DFT results

[DFT (PBE)] KAu5 (P6/mmm): cell volume V (6 atoms) = 132.6 Å³
[DFT (r2SCAN)] K5AlO4 (Pbca): cell volume V = 1480 Å³, number of formula units Z = 8, volume per atom = 18.50 Å³
[DFT (r2SCAN)] TiMnSb (P4/nmm): cell volume V (6 atoms) = 110.8 Å³
[GAM] Sc2FeSn4Ge2 (I4/mmm): cell volume V = 388.8 Å³, number of atoms in the cell = 18
[DFT (r2SCAN)] gamma-VH2 (Fm-3m): cell volume V (12 atoms) = 74.23 Å³
[PET-MAD-S 1.6 (machine-learned potential)] Na2Li4Ac2BiSb3 (Cm): cell volume V = 629.4 Å³, number of atoms in the cell = 24
[DFT (LDA)] Ca2NBr (calcium nitride bromide) (R-3m): cell volume V (hexagonal axes, Z = 3) = 227.6 Å³
[DFT (r2SCAN)] TaIrGe (Pnma): cell volume V = 185.4 Å³, number of atoms in the cell = 12
[r2SCAN+rVV10] NaLiTlMgSbSe4 (P63mc): cell volume V = 449.3 Å³, number of atoms in the cell = 18
[DFT (r2SCAN)] BaZnB2O5 (C2): cell volume V = 237.1 Å³, number of formula units Z = 2
[DFT (PBE)] BiTaSe4 (I41/a): cell volume V (24 atoms) = 680.1 Å³, volume per atom = 28.34 Å³
[r2SCAN+rVV10] SrGa2As2 (P2/m): cell volume V (Z = 4) = 481.6 Å³
[DFT (LDA)] GaAl2As3 (I-4m2): cell volume V = 268.4 Å³, number of formula units Z = 2
[MACE-MPA-0 (machine-learned potential)] Ga3Al2N2P3 (I-4m2): cell volume V = 326.0 Å³, number of formula units Z = 2
[DFT (r2SCAN)] GdAuZn2 (Cmcm): cell volume V (Z = 4) = 304.8 Å³, volume per atom = 19.05 Å³
[hybrid DFT (HSE06)] ZnInPS (R3m): cell volume V (hexagonal axes, Z = 3) = 277.3 Å³
[DFT (PBEsol)] AgGa3 (Cmmm): cell volume V (8 atoms) = 137.1 Å³
[DFT (PBEsol)] zinc blende beryllium sulfide: cell volume V (Z = 4) = 113.5 Å³
[r2SCAN+D4] Hg2O2·H2O (P21): cell volume V (Z = 2) = 189.1 Å³
[SevenNet-0 (machine-learned potential)] RhNi3Al4 (P4/mmm): cell volume V (Z = 1) = 99.97 Å³
[SevenNet-l3i5 (machine-learned potential)] W3Si2Ge4 (Fmm2): cell volume V = 531.3 Å³, number of atoms in the cell = 36
[PET-OMAD-S (machine-learned potential)] Sn4SSe2Te (C2/m): cell volume V (16 atoms) = 427.4 Å³
[PET-OMat-S (machine-learned potential)] TiZnSb (P4/nmm): cell volume V = 118.0 Å³, number of atoms in the cell = 6, volume per atom = 19.67 Å³
[DFT (r2SCAN)] Nb2PdSn2 (P63/mmc): cell volume V = 197.7 Å³, number of formula units Z = 2, volume per atom = 19.77 Å³